First-principles data

According to r²SCAN+rVV10, rhombohedral PSc₂Te₂ in R3̄m has a theoretical E_g of 0.0 eV.
According to PBEsol, trigonal Al₃As₆GaIn₂ in P3m1 has a theoretical E_g of 0.3 eV.
According to LAK, rock salt CdO has a theoretical E_g of 0.2 eV. As measured, it has an optical gap of 2.29 eV (polycrystal, direct, Burstein-shifted, electron concentration 0.9 to 1.6e20 cm-3, photocurrent quantum yield spectra).
At the r2SCAN level, monoclinic Ag₄La₃Pd₂ in C2/m shows a theoretical E_g of 0.0 eV.
At the GAM level, Ti4Ru2Fe4Ir2Zn3Ga in Fmm2 (remark: doubtful) shows a theoretical E_g of 0.0 eV.
At the HSE06 level, Sr2BiSbO6 in C2/m shows a theoretical E_g of 3.2 eV.
According to r2SCAN, rhombohedral Li₄PuS₈Sc₃ in R3̄m has a theoretical E_g of 0.6 eV.
At the HSE06 level, rhombohedral Al₂CaSb₂ in R3̄m shows a theoretical E_g of 0.3 eV.